First-principles data

SevenNet-l3i5 (machine-learned potential) predicts that AlScBa [P4/nmm, tetragonal] (remark: doubtful: it relaxed to a cell whose proportions differ from the given one's by over 8%) has a shear modulus (Hill average) of 11.65 GPa, a Young's modulus (Hill average) of 30.58 GPa, an elastic constant C11 of 48.47 GPa, an elastic constant C12 of 17.77 GPa, an elastic constant C13 of 22.42 GPa and an elastic constant C33 of 29.02 GPa.
r2SCAN+U gives PuO(PO4) [Pnma] a nearest neighbours (P–O) of 1.53 Å and a nearest neighbours (Pu–O) of 2.04 Å.